Simulation summary

According to r2SCAN+rVV10, CdCl6KNp in P-31c, trigonal has a hull distance of 72 meV/atom, a cohesive energy of 3.73 eV atom⁻¹, a ρ of 3.64 g cm⁻³ and a DFT+SOC formation energy of -2.035 eV atom⁻¹.

At the r²SCAN level, Ir-193 Mossbauer data on Ag3Ba6Ir in P21/c, monoclinic shows a δ(Ir) relative to metallic Ir of 3.28 mm/s.

According to DFT-LDA, Au2CdGeTe4 in Pmm2, orthorhombic has a near-Fermi-level density of states (DOS, window half-width ≈ 0.4 eV) of 0.370 states/eV per atom.

According to DD-RSH-CAM, La on Si's site in 3C-SiC in F-43m has a PL FWHM (300 K, hole capture, initial charge -1) of 0.46 eV.

According to r2SCAN shifted to the HSE06 gap, BaCaFeN2 in C2/m, monoclinic has a long-wavelength limit of the optical refractive index n∞ of 2.72, an ε_inf of 7.39, an optical constant n at 589 nm of 3.34, a Δn (long-wavelength limit) of 0.407, a birefringence Δn at 589 nm of 0.987 and a photon energy hν at the 1 per micron onset of direct absorption of 1.73 eV.

At the r2SCAN+rVV10 level, NbC(100)/phosphorene monolayer shows an unrelaxed work of separation W_sep of 0.985 J/m², a vertical distance between the monolayer and the surface of 2.91 angstrom, a WF of the contact of 3.72 eV and a change in E_vac after adding the 2D layer of 0.523 eV.

According to HSE, La5O12Y3 in I212121, orthorhombic has a calculated band gap Eg of 4.67 eV.

At the r2SCAN+SOC level, Fe8Sc3Ta in R3m, rhombohedral shows a magnetocrystalline anisotropy energy per unit volume of 1.29 MJ/m³, a MCA energy of 0.17 meV per magnetic atom, a magnetocrystalline anisotropy field μ₀H_A of 3.4 T, a dimensionless magnetic hardness (κ) of 1.33, an upper bound on (BH)_max of 184 kJ/m³ and a spin magnetisation of 0.96 T.